DFT results

| formula | space group | functional | DOS at the Fermi level [per eV per atom] |
|---|---|---|---|
| La2Co3Si5 | Ibam | r²SCAN | 0.52 |